ZrSi2C3 (Imm2), on the lattice of TiSi2C3 | DFT-PBEsol | lowest optical-branch frequency at the BZ center (negative for an imaginary mode) 154.8 1/cm